Crystal  Space group  Functional  Remark  Result
monoclinic FeNbTe₃  P2₁/m, monoclinic  r²SCAN+rVV10  -  unit cell volume 267.9 Å³; number of formula units Z 2
tetragonal LuYSb₂  P4/mmm, tetragonal  r²SCAN+rVV10  -  cell volume V 114.4 Å³; number of formula units Z 1
In3AlP4  Pmm2  PET-OMat-S (machine-learned potential)  -  volume of the conventional unit cell (8 atoms) 198.8 Å³; volume per atom 24.85 Å³
tetragonal Cs₂AuAsI₆  I4/mmm, tetragonal  PET-MAD-S 1.6 (machine-learned potential)  -  volume of the unit cell (20 atoms) 796.4 Å³
monoclinic Ba₂SrLa₃N₃O₃  Cm, monoclinic  DFT (r2SCAN)  -  cell volume V (Z = 2) 465.0 Å³
Fe  Fm-3m  DFT-PBE  doubtful  unit cell volume 41.47 Å³; number of atoms in the cell 4; volume per atom 10.37 Å³
tetragonal CuIn₃Sb₂Te₂  P4̄m2, tetragonal  DFT-PBEsol  -  cell volume V (Z = 1) 256.7 Å³
cubic AcAu₃  Fm3̄m, cubic  DFT (r2SCAN)  -  volume of the conventional unit cell (16 atoms) 385.1 Å³
monoclinic Cu₃MgS₈  P2/m, monoclinic  DFT (r2SCAN)  -  unit cell volume (12 atoms) 205.4 Å³; volume per atom 17.12 Å³
Ni3RhGa4  P4/mmm  DFT (r2SCAN)  -  volume of the conventional unit cell 98.72 Å³; number of formula units Z 1; volume per atom 12.34 Å³
rhombohedral HfHgO₃  R32, rhombohedral  DFT-PBE  -  unit-cell volume (hexagonal axes, 30 atoms) 460.1 Å³
cubic MgPt₂In  Fm3̄m, cubic  mBEEF  -  cell volume V (16 atoms) 259.8 Å³; volume per atom 16.24 Å³
6H-SiC  P63mc  MEAM (force field)  -  cell volume (12 atoms) 124.2 Å³; volume per atom 10.35 Å³
cubic HfIr  I4̄3m, cubic  DFT (r2SCAN)  -  conventional cell volume (16 atoms) 281.3 Å³
cubic Cu₂Ge  Fm3̄m, cubic  DFT-PBEsol  -  unit cell volume 174.8 Å³; number of formula units Z 4; volume per atom 14.56 Å³
trigonal K₂Ge₂CS  P3m1, trigonal  SevenNet-l3i5 (machine-learned potential)  -  cell volume 128.9 Å³; number of formula units Z 1
monoclinic Mg₂Hg₃SSe₄  Cm, monoclinic  DFT-PBEsol  -  cell volume V 542.1 Å³; number of formula units Z 2; volume per atom 27.10 Å³
tetragonal MnFe₂Pt₉  P4/mmm, tetragonal  DFT (LDA)  -  conventional cell volume (Z = 1) 169.3 Å³
monoclinic Ru₂SnSi  P2₁, monoclinic  MACE-MPA-0 (machine-learned potential)  -  unit-cell volume 123.7 Å³; number of formula units Z 2
cubic Ta₃Os  Pm3̄n, cubic  mBEEF  -  unit cell volume (8 atoms) 131.1 Å³; volume per atom 16.38 Å³
rhombohedral CrAlCl₆  R3̄, rhombohedral  PBEsol+U  -  conventional cell volume (hexagonal axes) 480.2 Å³; number of atoms in the cell 24
monoclinic Sb₂O₂(SO₄)  C2, monoclinic  r²SCAN+D4  -  conventional cell volume 277.7 Å³; number of atoms in the cell 18; volume per atom 15.43 Å³
tetragonal BaSrMoWO₈  I4̄m2, tetragonal  DFT-PBEsol  -  unit cell volume 426.8 Å³; number of formula units Z 2; volume per atom 17.78 Å³
orthorhombic V₁₂AlGe₃  Pmmm, orthorhombic  DFT (r2SCAN)  -  cell volume V 215.7 Å³; number of formula units Z 1; volume per atom 13.48 Å³